Simulation summary

Hg3Se2Cl2 (I213) | r2SCAN meta-GGA (remark: signs depend on the cell's orientation) | second-harmonic generation coefficient d14: -0.77 pm/V
Nb2MoO8 (P1) | r2SCAN meta-GGA (remark: signs depend on the cell's orientation) | second-harmonic generation coefficient d11: -9.51 pm/V | second-harmonic generation coefficient d22: -6.26 pm/V | second-harmonic generation coefficient d23: -3.92 pm/V | second-harmonic generation coefficient d13: -3.44 pm/V | second-harmonic generation coefficient d33: -2.37 pm/V | second-harmonic generation coefficient d16: -0.93 pm/V
Ca2BiSbO6 (R3) | r2SCAN meta-GGA (remark: signs depend on the cell's orientation) | second-harmonic generation coefficient d33: -5.81 pm/V | second-harmonic generation coefficient d31: -2.25 pm/V | second-harmonic generation coefficient d22: 1.07 pm/V | second-harmonic generation coefficient d11: 0.80 pm/V
Ba5Nb2O10 (Cmc21) | r2SCAN meta-GGA (remark: signs depend on the cell's orientation) | second-harmonic generation coefficient d32: -1.72 pm/V | second-harmonic generation coefficient d31: 1.51 pm/V | second-harmonic generation coefficient d33: 0.24 pm/V
ZnInAlTe4 (I-4) | r2SCAN meta-GGA (remark: signs depend on the cell's orientation) | second-harmonic generation coefficient d14: -65.9 pm/V | second-harmonic generation coefficient d31: 1.04 pm/V
Ga5P3Se3 (Pmm2) | r2SCAN meta-GGA (remark: signs depend on the cell's orientation) | second-harmonic generation coefficient d31: -43.9 pm/V | second-harmonic generation coefficient d32: 43.3 pm/V | second-harmonic generation coefficient d33: -9.95 pm/V
MgGa2Se4 (I-4) | r2SCAN meta-GGA (remark: signs depend on the cell's orientation) | second-harmonic generation coefficient d14: 24.4 pm/V | second-harmonic generation coefficient d31: -5.26 pm/V
LiBa4CuO4(CO3)2 (I-42m) | r2SCAN meta-GGA (remark: signs depend on the cell's orientation) | second-harmonic generation coefficient d14: 2.75 pm/V